triclinic CdP₁₅ [No. 2] by r²SCAN+rVV10 → energy above the ground-state hull 58 meV atom⁻¹, cohesive energy 3.39 eV/atom, total density of states (TDOS) at E_F 0.28 per eV per atom, bare linear specific-heat coefficient γ_b 10.4 mJ/(mol K²), mass density 2.98 g/cm³